Computed values

r2SCAN predicts that trigonal SrZn₂P₂ (space group P3̄m1, no. 164) has a ρ_calc of 4.55 g cm⁻³ and a signed distance to the hull of all other phases (positive above) of -101 meV atom⁻¹.